At the self-consistent phonons (a learned potential corrected by r2SCAN+rVV10, on DFT's structure as the potential relaxed it when warm) level, Cs2Te2 in Pbam (temperature: 300) shows a S_vib (300 K, SCPH, r2SCAN-corrected MLIP) of 222.8 J/(mol K), an onset temperature of phonon stability (SCPH, ML potential corrected to r²SCAN) of 0.0 K and a σ^A (300 K, SCPH, r2SCAN-corrected MLIP, no zero-point motion) of 0.27.
At the self-consistent phonons (a learned potential corrected by r2SCAN+rVV10, on DFT's structure as the potential relaxed it when warm) level, Al2SnSb2 in Pnma (temperature: 300) shows a S_vib (300 K, SCPH, r2SCAN-corrected MLIP) of 173.5 J/(mol K) and an onset temperature of phonon stability (SCPH, ML potential corrected to r²SCAN) of 0.0 K.
According to self-consistent phonons (a learned potential corrected by r2SCAN, on DFT's structure as the potential relaxed it when warm), ZnMoN2 in P6_3/mmc (temperature: 300) has a S_vib (300 K, SCPH, r2SCAN-corrected MLIP) of 70.8 J/(mol K) and an onset temperature of phonon stability (SCPH, ML potential corrected to r²SCAN) of 0.0 K.
At the self-consistent phonons (a learned potential corrected by r2SCAN, on DFT's structure as the potential relaxed it when warm) level, GeSi in P63mc (temperature: 300) shows a S_vib (300 K, SCPH, r2SCAN-corrected MLIP) of 49.8 J/(mol K), an onset temperature of phonon stability (SCPH, ML potential corrected to r²SCAN) of 0.0 K and a σ^A (300 K, SCPH, r2SCAN-corrected MLIP, no zero-point motion) of 0.14.
Experimentally, BaWO4 (I41/a) has a standard entropy of 154.1 J/(mol K) (298 K). At the self-consistent phonons (a learned potential corrected by r2SCAN, on DFT's structure as the potential relaxed it when warm) level, scheelite-type BaWO4 in I41/a (temperature: 300) shows a S_vib (300 K, SCPH, r2SCAN-corrected MLIP) of 151.8 J/(mol K) and an onset temperature of phonon stability (SCPH, ML potential corrected to r²SCAN) of 0.0 K.
According to self-consistent phonons (a learned potential corrected by r2SCAN+rVV10, on DFT's structure as the potential relaxed it when warm), TlInCl2 in Fm-3m (temperature: 300) has a S_vib (300 K, SCPH, r2SCAN-corrected MLIP) of 216.8 J/(mol K).
According to self-consistent phonons (a learned potential corrected by r2SCAN, on DFT's structure as the potential relaxed it when warm), Sc2SeS2 in C2/m (temperature: 300) has a S_vib (300 K, SCPH, r2SCAN-corrected MLIP) of 141.0 J/(mol K) and an onset temperature of phonon stability (SCPH, ML potential corrected to r²SCAN) of 0.0 K.
According to self-consistent phonons (a learned potential corrected by r2SCAN, on DFT's structure as the potential relaxed it when warm), BaZn2P2 in I4/mmm (temperature: 300) has a S_vib (300 K, SCPH, r2SCAN-corrected MLIP) of 177.5 J/(mol K) and an onset temperature of phonon stability (SCPH, ML potential corrected to r²SCAN) of 0.0 K.
At the self-consistent phonons (a learned potential corrected by r2SCAN, on DFT's structure as the potential relaxed it when warm) level, Na2Li2Cu2Se3 in Immm (temperature: 300) shows a S_vib (300 K, SCPH, r2SCAN-corrected MLIP) of 310.5 J/(mol K) and an onset temperature of phonon stability (SCPH, ML potential corrected to r²SCAN) of 0.0 K.
At the self-consistent phonons (a learned potential corrected by r2SCAN, on DFT's structure as the potential relaxed it when warm) level, elpasolite Cs2KLuF6 (temperature: 300) shows a S_vib (300 K, SCPH, r2SCAN-corrected MLIP) of 373 J/(mol K) and an onset temperature of phonon stability (SCPH, ML potential corrected to r²SCAN) of 50 K.